Simulation summary

PtFe$_7$ in No. 47 by PET-OMat-S (machine-learned potential) -> unit cell volume 98.54 Å³, number of formula units Z 1
NiCoFe in No. 44 by EAM (force field) -> unit cell volume 67.20 Å³, number of formula units Z 2
FeNbGe in No. 62 by r2SCAN -> unit cell volume (12 atoms) 177.0 Å³
TlI-type TlCl by PBE -> unit cell volume 269.4 Å³, number of formula units Z 4
SnTi$_3$O$_8$ in No. 65 by r2SCAN -> unit cell volume (24 atoms) 259.9 Å³
Ge$_4$Si in No. 12 by PBE -> unit cell volume 463.3 Å³, number of formula units Z 4
TiAuF$_6$ in No. 12 by r2SCAN+U+rVV10 -> unit cell volume (Z = 2) 216.8 Å³, volume per atom 13.55 Å³
Zr$_2$TiO$_6$ in No. 164 by MACE-MPA-0 (machine-learned potential) -> unit cell volume 97.00 Å³, number of atoms in the cell 9, volume per atom 10.78 Å³
Al$_2$InAs$_3$ in No. 119 by LDA -> unit cell volume (Z = 2) 289.2 Å³
Ti3Ir2NiZnAl2 in Amm2 by vdW-DF-cx -> unit cell volume (18 atoms) 260.3 Å³, volume per atom 14.46 Å³
NaSrMgAg in P4/nmm by r2SCAN -> unit cell volume 248.9 Å³, number of atoms in the cell 8
InSeBr in No. 62 by PBE+D3(BJ) -> unit cell volume (12 atoms) 372.9 Å³
Au$_2$Na$_4$PAs in No. 38 by HISS -> unit cell volume 356.6 Å³, number of formula units Z 2, volume per atom 22.29 Å³
CuSe$_2$ in No. 194 by SCAN+rVV10 -> unit cell volume 122.2 Å³, number of atoms in the cell 6
GeSn2N4 in I-42d by r2SCAN+rVV10 -> unit cell volume 370.7 Å³, number of atoms in the cell 28
Ni3Bi2S2 in Pmm2 by r2SCAN+rVV10 -> unit cell volume (7 atoms) 129.6 Å³, volume per atom 18.52 Å³